crystal, space group, method, "lattice specific heat C_v at 298 K (harmonic phonons, ML potential) [J/(mol K)]"
N2S3Cl2, "P21, No. 4", "a learned potential, harmonic, at constant volume, on a structure that the potential relaxed and DFT didn't", 134.4